## SrB12H12 (strontium dodecahydro-closo-dodecaborate) (P31c)
r2SCAN results
maximum e31,f: 0.20 C/m²
maximum energy harvesting figure of merit: 0.91 GPa

## Li3BO3 (P21/c), Ce on Li's site, site 4e at 0.01 0.23 0.48
r2SCAN with HSE06 band edges results
remark: further charges may be stable
ZPL for capture of a valence-band hole (initial charge state +1): 4.64 eV
reorganisation energy λ for hole capture by a centre of charge +1: 1.35 eV
⟨ħω⟩ (h⁺ capture, initial q = +1): 94 meV
lower limit on the Huang–Rhys factor for hole capture by a center of charge +1: 14.4
classical barrier for nonradiative hole capture in charge state +1: 1.99 eV
PL band maximum ħω_max for radiative capture of a VBM hole in charge state +1: 3.28 eV

## LuTaB4 (P6/mmm), (10-12) surface
r2SCAN results
WF: 3.96 eV

## calcium magnesium germanide (CaMg2Ge) (P4/nmm)
r2SCAN results
magnitude of the Ge quadrupole coupling constant: 31.9 MHz
maximum germanium nuclear quadrupole resonance (NQR) frequency: 5.32 MHz

## Ta6Co16Si7 (Fm-3m), (100) surface, ending in Ta over 4 Co
r2SCAN results
WF: 4.46 eV

## rubidium promethium zirconium sulfide (Rb3Pm3ZrS8) (R-3m)
r2SCAN+rVV10 results
effective mass of electrons: 0.69 m0

## rubidium cobalt oxide (Rb3CoO2) (Pnma)
r2SCAN results
compression modulus: 26 GPa

## HfTi4N (C2/c), +2.4% biaxial strain in the (010) plane
r2SCAN results
largest Hf–ligand distance in the first coordination shell: 3.200 angstrom
relative change in the (010) interplanar spacing: -2.100 %

## AlPO4 (aluminum phosphate) (P21)
r2SCAN results
conduction-band Fröhlich electron–phonon coupling constant: 2.13
stabilisation energy of the electron polaron: 192 meV
electron polaron mass: 0.86 m0
Frohlich coupling strength for holes: 5.99
average energy of the polar longitudinal-optic modes: 88 meV

## Ag-Cu compound AgCu (P4/mmm), uniaxially strained by +2% along [100]
BEEF-vdW results
density of states within about 0.2 eV of the Fermi energy: 0.296 states/eV per atom
average band velocity magnitude at EF: 11.82 10⁵ m/s
ΔE vs. the undeformed cell: 1.167 meV/atom
uniaxial stress (tension positive): 1.315 GPa

## CsSr4(BO3)3 (Ama2)
r2SCAN results
m*_DOS (electrons): 2.9 m0
conduction-band effective DOS at 300 K: 1.2e+20 cm⁻³
energy separation between the two lowest conduction bands: 0.11 eV
hole eff. mass: 8.9 m0
valence band DOS mass: 8.5 m0
effective density of states for holes at T = 300 K: 6.2e+20 cm⁻³

## LiScSi2O6 clinopyroxene (C2/c)
r2SCAN results
remark: has imaginary modes; without LO-TO splitting
highest optical phonon frequency at Γ: 1084 cm⁻¹